Calculated properties

formula, symmetry, theory, reflectivity at 450 nm [%], reflectivity at 550 nm [%], reflectivity at 633 nm [%], reflectivity at 650 nm [%]
LaS3Sn, Pnma, DFT-r2SCAN, 32, 34, 30, 31
SrAlGe, P-6m2, DFT-r2SCAN, 40, 40, 31, 29
Pd4BiAs, C2/c, DFT-r2SCAN, 50, 53, 55, 56
AgMgSb, Pnma, DFT-r2SCAN, 55, 53, 52, 51
CuPd9Sc2, P4/mmm, DFT-r2SCAN, 64, 58, 48, 47
Co3RhTe8, C2/m, r2SCAN+rVV10, 52, 55, 52, 51
La3MgNi3, Cmcm, DFT-r2SCAN, 58, 58, 56, 56
Mn2Sn, P63/mmc, DFT-r2SCAN, 45, 51, 56, 57
ScPd8Bi2, Immm, DFT-r2SCAN, 53, 57, 59, 59
Ni2NpSi2, I4/mmm, DFT-r2SCAN, 40, 43, 45, 45
CaCu2Si2Sr, P-3m1, DFT-r2SCAN, 63, 67, 63, 62
SrCu3Ge, P4/nmm, DFT-r2SCAN, 53, 62, 64, 63